[GGA-PBEsol] tetragonal CdBi2 (space group I4122): unit-cell volume = 399.5 Å³, number of formula units Z = 4, volume per atom = 33.29 Å³
[r²SCAN] rhombohedral Mg2Ti3N2 (space group R-3m): volume of the conventional unit cell (hexagonal axes) = 295.9 Å³, number of formula units Z = 3